DFT results

Ba4As2O (P21/m) by r²SCAN+rVV10 => unit cell volume 478.0 Å³, number of atoms in the cell 14, volume per atom 34.14 Å³
AlB2N3 (Cmcm) by rev-vdW-DF2 => unit cell volume (24 atoms) 251.2 Å³
Hf2TiCN2 (Imm2, orthorhombic) by GGA-PBE => unit cell volume (Z = 2) 136.0 Å³
Sc2GaBN4 (P1, triclinic) by r²SCAN (remark: doubtful: a reported test of magnetic order or of stability may not show what is said of it) => unit cell volume (8 atoms) 95.60 Å³
La2SiGeO7 (Cm, monoclinic) by r²SCAN => unit cell volume 335.5 Å³, number of formula units Z 2
Mg2ZnSTe2 (Imm2, orthorhombic) by MS2 => unit cell volume 336.5 Å³, number of atoms in the cell 12
TiWGa6 (C2/m, monoclinic) by GGA-PBE => unit cell volume 250.2 Å³, number of atoms in the cell 16
Cs2CdPbO4 (P2/m, monoclinic) by r²SCAN => unit cell volume (8 atoms) 145.2 Å³
Fe4O3F5 (Amm2) by GGA-PBE => unit cell volume 274.0 Å³, number of formula units Z 2
BeCdSn2SbAs3 (Cm, monoclinic) by r²SCAN => unit cell volume 424.1 Å³, number of formula units Z 2
C23H30O9 (P1, triclinic) by r²SCAN+rVV10 => unit cell volume (62 atoms) 548.1 Å³
Hf3NH3 (R3m, rhombohedral) by r²SCAN => unit cell volume (hexagonal axes) 220.3 Å³, number of formula units Z 3
Ti6AlIn2N3 (C2/m) by SevenNet-0 (machine-learned potential) => unit cell volume 338.8 Å³, number of atoms in the cell 24
Ti2GeO5 (P2_1/c, monoclinic) by r²SCAN+U => unit cell volume (Z = 4) 413.4 Å³, volume per atom 12.92 Å³
Mo2F5 (C2/c, monoclinic) by PET-OMat-S (machine-learned potential) (remark: not the ground state) => unit cell volume (Z = 4) 474.2 Å³
Bi2C40(CO3)3 (R3, rhombohedral) by r²SCAN+rVV10 => unit cell volume (hexagonal axes) 1563 Å³, number of formula units Z 3
Si3PH (P3m1) by r²SCAN+rVV10 => unit cell volume 94.05 Å³, number of atoms in the cell 5, volume per atom 18.81 Å³
VNi5 (Cmmm, orthorhombic) by PET-OMat-S (machine-learned potential) => unit cell volume (12 atoms) 132.2 Å³
CrPbS2 (R-3m, rhombohedral) by MACE-MPA-0 (machine-learned potential) => unit cell volume (hexagonal axes, Z = 3) 272.9 Å³
rhombohedral MoS2 by MACE-MPA-0+D3(BJ) (machine-learned potential) => unit cell volume (hexagonal axes, Z = 3) 157.6 Å³
TiGeSi (C2/c) by GGA-PBE => unit cell volume 181.8 Å³, number of atoms in the cell 12, volume per atom 15.15 Å³
MgCu2-type ScAl2 by SCAN => unit cell volume (24 atoms) 432.6 Å³
ordered AlAs0.5Sb0.5 (P-4m2, tetragonal) by PET-OMAD-S (machine-learned potential) => unit cell volume (4 atoms) 103.6 Å³
Mo2Be17 (P6_3/mmc, hexagonal) by r²SCAN => unit cell volume (38 atoms) 323.8 Å³
GaB2Sb2P (Amm2, orthorhombic) by rVV10 => unit cell volume (24 atoms) 564.1 Å³, volume per atom 23.50 Å³
Nb5N6 (P6_3/mcm, hexagonal) by PET-OMat-S (machine-learned potential) => unit cell volume (Z = 2) 250.7 Å³
AgCuCdSnS4 (I-4, tetragonal) by PET-MAD-S 1.6+D3(BJ) (machine-learned potential) => unit cell volume (16 atoms) 358.7 Å³
In6NP3Sb2 (P3m1, trigonal) by MACE-MPA-0 (machine-learned potential) => unit cell volume (12 atoms) 330.1 Å³
YAu3 (Pmmn, orthorhombic) by r²SCAN => unit cell volume (Z = 2) 158.6 Å³
TaNbNi (Ima2) by GGA-PBEsol => unit cell volume 182.8 Å³, number of formula units Z 4, volume per atom 15.23 Å³
Mg2In6Ga (Immm, orthorhombic) by r²SCAN => unit cell volume (Z = 2) 427.9 Å³
geikielite (MgTiO3) by GGA-PBEsol => unit cell volume (hexagonal axes) 306.1 Å³, number of formula units Z 6